Formula  Space group  Method  Result
tetragonal lead titanium manganese oxide Pb2TiMnO6  P4/mmm, No. 123  PET-OMat-S (machine-learned potential)  cell volume 122.5 Å³; number of atoms in the cell 10
LiYSi  P-62m  r²SCAN+rVV10  cell volume (9 atoms) 180.2 Å³; volume per atom 20.02 Å³